Within DFT-PBE, Cs4PbMnS4 [#23] is found to have a conventional cell volume (Z = 2) of 746.0 Å³.
Within PET-OMAD-S (machine-learned potential), Zn4STe3 [#160] is found to have a conventional cell volume (hexagonal axes) of 617.5 Å³ and a number of formula units Z of 3.
Within DFT-r2SCAN, half-Heusler LuNiSb [#216] is found to have a conventional cell volume (Z = 4) of 242.2 Å³.
MgMoAu2 [P4/mmm] was studied in DFT (LDA), where its conventional cell volume (Z = 1) equals 64.12 Å³.
Mn2W3Sn [#65] was studied in DFT-r2SCAN, where its conventional cell volume (12 atoms) equals 192.2 Å³.
Al [Fm-3m] was studied in SevenNet-0 (machine-learned potential), where its conventional cell volume equals 65.83 Å³ and its number of atoms in the cell equals 4.
Ba2WGaO6 [#225] was studied in PET-MAD-S 1.6 (machine-learned potential), where its conventional cell volume equals 515.8 Å³ and its number of atoms in the cell equals 40.
Within AM05, rock-salt RbBr [Fm-3m] is found to have a conventional cell volume (8 atoms) of 339.2 Å³.